Computed values

When Ta5Nb (Cmmm) is calculated with r2SCAN, the nearest-neighbour spacing d(Ta–Ta) is 2.85 Å and the NN Ta–Nb separation is 2.86 Å.

We ran r2SCAN on Cs(Cl₂)(NO₃)₂ (P-1, triclinic) and found that its nitrogen 2p density of states at the Fermi energy per eV per nitrogen atom is 0.001, its chlorine 3p density of states at the Fermi energy per eV per chlorine atom is 0.14 and its oxygen 2p density of states at the Fermi energy per eV per oxygen atom is 0.86.

When SrCuRuO₆ (C2, monoclinic) is calculated with r2SCAN, the formation energy is -1.29 eV/atom.

We ran r²SCAN+rVV10 on LiSrAs (Pnma, orthorhombic) and found that its mass density is 4.10 g/cm³, its formation energy with respect to competing phases is -68 meV atom⁻¹ and its cohesive energy Ec is 3.43 eV/atom.

We ran LDA on GaAlBSb3 (Imm2) (remark: without LO-TO splitting) and found that its highest-frequency Γ mode without LO–TO splitting is 517 cm^-1.

We ran HSE06 on AgMnPuO₆ (P-31c, trigonal) and found that its calculated direct gap Eg^dir is 1.23 eV.

When (NH₄)₂H₂P₂O₆ (Pccn, orthorhombic) is calculated with r²SCAN+rVV10, the number of 2p electrons per oxygen atom in filled states is 5.0 and the VBM-referenced center of mass of the occupied O 2p partial DOS is -2.98 eV.

We ran r2SCAN on LaYIn4 (Imm2) and found that its zz component of the La electric-field-gradient tensor in its principal axis system is 1.23 ×10²¹ V/m², its EFG asymmetry (La) is 0.62, its La quadrupolar coupling magnitude is 6.12 MHz, its highest pure quadrupole resonance frequency of lanthanum is 1.26 MHz, its zz component of the Y electric-field-gradient tensor in its principal axis system is -1.63 ×10²¹ V/m² and its EFG asymmetry (Y) is 0.43.

When BaPdAgSn₂ (I-4m2, tetragonal) is calculated with r2SCAN, the zz component of the Ba electric-field-gradient tensor in its principal axis system is -0.94 ×10²¹ V/m², the EFG asymmetry (Ba) is 0.00, the Ba quadrupolar coupling magnitude is 5.35 MHz, the highest pure quadrupole resonance frequency of barium is 2.67 MHz, the zz component of the Pd electric-field-gradient tensor in its principal axis system is 2.16 ×10²¹ V/m² and the EFG asymmetry (Pd) is 0.00.

When Tl2SnZn2Te4 (C2/m) is calculated with LDA, the calculated minimum direct energy gap is 0.675 eV.

When holes in In₂AlN₃ (Cmc2₁, orthorhombic) is calculated with HSE06 + spin-orbit coupling, the thermopower S with 1e+18 carriers/cm³ at 600 K is 740 μV K⁻¹, the thermopower S with 1e+19 carriers/cm³ at 600 K is 542 μV K⁻¹, the thermopower S with 1e+20 carriers/cm³ at 600 K is 346 μV K⁻¹ and the thermopower S with 1e+21 carriers/cm³ at 600 K is 169 μV K⁻¹.

When BeIn₂I₄ (P2₁, monoclinic) is calculated with r²SCAN+rVV10, the number of 5s electrons per indium atom in filled states is 1.9, the VBM-referenced center of mass of the occupied In 5s partial DOS is -2.79 eV, the number of 5p electrons per indium atom in filled states is 0.9, the number of 5p electrons per iodine atom in filled states is 5.1 and the VBM-referenced center of mass of the occupied I 5p partial DOS is -2.22 eV.

We ran r2SCAN on RbTiO(AsO4) (Pna21) and found that its calculated VBM–CBM gap is 3.61 eV.

We ran HSE06@PBE on barium lutetium tantalate (P4/mmm, tetragonal) and found that its calculated minimum direct energy gap is 2.816 eV.

We ran r²SCAN+U on Rb₂NpBr₄F₂ (C2/m, monoclinic) and found that its total magnetic moment per atom is 0.33 Bohr magnetons per atom.

When C12H8CdCl2N2 (C2/c) is calculated with HSE06, the calculated VBM–CBM gap is 3.53 eV.

We ran r²SCAN+rVV10 on rhombohedral B(01-12)/tetragonal Ba₂OTe(001) and found that its separation work is 1.12 J/m^2, its shortest film–substrate distance is 2.34 Å and its interface dipole potential is 2.26 eV.

We ran r2SCAN on V6ZnSn (Pm-3) and found that its total magnetic moment per atom is 0.00 Bohr magnetons per atom.

We ran r2SCAN on CaFe2O4-type strontium yttrate and found that its stiffness matrix element C11 is 173 GPa, its stiffness matrix element C12 is 72.7 GPa, its stiffness matrix element C13 is 60.9 GPa, its stiffness matrix element C22 is 280 GPa, its stiffness matrix element C23 is 86.8 GPa and its stiffness matrix element C33 is 228 GPa.

We ran PBEsol on CdRhPdZn (F-43m, cubic) (on the lattice of MgRhPdZn) and found that its lowest zone-centre optic mode frequency (negative when imaginary) is 177.9 cm^-1.

We ran r2SCAN on HfZr₂SiC₄ (P3m1, trigonal) and found that its calculated minimum direct energy gap is 1.180 eV.

We ran r2SCAN on Ir₃AuZn₄ (I4/mmm, tetragonal) and found that its Fermi-level density of states g(EF) in the presence of SOC is 0.38 per eV per atom.

We ran r2SCAN on Mg₈RhAg₂ (Immm, orthorhombic) and found that its zz component of the Rh electric-field-gradient tensor in its principal axis system is 2.44 ×10²¹ V/m², its EFG asymmetry (Rh) is 0.60, its zz component of the Ag electric-field-gradient tensor in its principal axis system is -1.37 ×10²¹ V/m² and its EFG asymmetry (Ag) is 0.64.

When K3TcO2(CN)4 (P-1) is calculated with r2SCAN, the me* at 17° from [10−1] is 9.7 m₀, the me* at 3° from [101] is 21 m₀ and the me* at 11° from the (010) plane normal is 34 m₀.

We ran r²SCAN+rVV10 on wurtsalt ZnZrN₂ and found that its shear modulus is 89 GPa and its Young modulus is 231 GPa.

We ran r2SCAN on CuBe2AlTe4 (I-4) and found that its incompressibility is 58 GPa.

We ran r2SCAN on Li6HfTi2N6 (P-3) and found that its E above hull is 23 meV atom⁻¹, its cohesive energy Ec is 4.86 eV/atom, its mass density is 4.78 g/cm³ and its energy of formation including the spin-orbit interaction is -1.263 eV/atom.

When CsGaS₃ (P2₁/c, monoclinic) is calculated with r²SCAN+rVV10, the √⟨u_a²⟩ of Cs at 298 K is 0.174 Å, the rms displacement of Cs along the b axis at 298 K is 0.164 Å, the root mean square atomic displacement (Cs, ∥ c, 298 K) is 0.214 Å, the √⟨u_a²⟩ of Ga at 298 K is 0.144 Å, the rms displacement of Ga along the b axis at 298 K is 0.133 Å and the root mean square atomic displacement (Ga, ∥ c, 298 K) is 0.123 Å.

We ran PBEsol on Ti2Rh2AsP (P-4m2) (remark: doubtful) and found that its static k value is 25.7.

We ran r2SCAN on KRhPaS₃ (Cmcm, orthorhombic) and found that its CIELAB lightness L* is 59, its redness (a*) is 2, its b* value is 2 and its C* (CIELAB color) is 3.

When Sc₂WO₆ (P4₂/mnm, tetragonal) is calculated with r2SCAN, the temperature coefficient of the conduction band edge at 300 K (fixed lattice) is -0.07 meV/K, the ZPR_c at fixed lattice constants is -251 meV and the CB edge energy shift ΔEc at 300 K excluding lattice expansion is -253 meV.

When Rb₂TbErSe₄ (P2/m, monoclinic) is calculated with r²SCAN+rVV10 shifted to the HSE06 gap, the RI (λ = 589 nm, ⊥ ab plane) is 2.32, the nb(589 nm) is 2.46 and the refractive index na at 589 nm is 2.46.